DFT results

[r²SCAN] LiTi2Ir3 in P4/mmm: cell volume V = 83.70 Å³, number of atoms in the cell = 6
[PET-MAD-S 1.6 (machine-learned potential)] Se3MoO12 in P4mm: cell volume V = 222.5 Å³, number of atoms in the cell = 16
[PET-MAD-S 1.6 (machine-learned potential)] Sn3P4 in P6_3/m: cell volume V = 415.5 Å³, number of atoms in the cell = 14
[GGA-PBEsol] Au: cell volume V = 67.90 Å³, number of atoms in the cell = 4, volume per atom = 16.98 Å³